When Se at the N position (site 1 of 2) in tetragonal Nb4N3 (1-in-15 replacement) is calculated with LDA (remark: doubtful: it includes the strain energy of another functional's geometry), the substitution energy is 5.3 eV.
We ran r²SCAN on P substituting for O (site 4 of 5) in Na2H4NiSe2O10 (space group P-1) (1 in 20) and found that its substitution energy is 4.6 eV.
We ran OFR2 on Pd at the Cu position (next to 3 Cu and 3 Si) in ordered CaCu2Si0.5Ge0.5 (space group P-3m1) (1-in-16 replacement) (remark: doubtful: it includes the strain energy of another functional's geometry) and found that its substitution energy is -0.8 eV.
When Hf substituting for U in UNi4Zn (space group F-43m) (1 in 4) is calculated with PET-MAD-S 1.6 (machine-learned potential), the substitution energy is -0.6 eV.
When Ni substituting for W in hP12-WB2 (space group P63/mmc) (1 in 16) is calculated with GGA-PBEsol (remark: doubtful), the substitution energy is 1.3 eV.
We ran r²SCAN on Cl substituting for P in Y6SbP2Se3 (space group P-1) (1 in 6) and found that its substitution energy is 1.1 eV.
We ran r²SCAN on Sb substituting for Pt in CsHPtF6 (space group C2) (1 in 4) (remark: doubtful) and found that its substitution energy is -3.7 eV.
We ran PET-MAD-S 1.6 (machine-learned potential) on Sn substituting for Zr (next to 2 C and 4 N) in Hf3Zr3CN3 (space group P1) (1 in 9) and found that its substitution energy is 5.5 eV.
When Sn substituting for In in Y3Rh3In2 (space group P63/mcm) (1 in 8) is calculated with BLYP (remark: doubtful: it includes the strain energy of another functional's geometry), the substitution energy is 0.1 eV.
We ran TM on Mg at the In position in LaPd9In2 (space group P4/mmm) (1-in-4 replacement) (remark: doubtful: it includes the strain energy of another functional's geometry) and found that its substitution energy is 0.3 eV.
When Fe substituting for Al (site 4 of 5) in Pt3NiAl5 (space group P3m1) (1 in 20) is calculated with r²SCAN, the substitution energy is 1.9 eV.
When S at the O position (site 2 of 8) in Ga3AlSiO8 (space group Cm) (1-in-16 replacement) is calculated with HSE06 (remark: doubtful: it includes the strain energy of another functional's geometry), the substitution energy is 4.6 eV.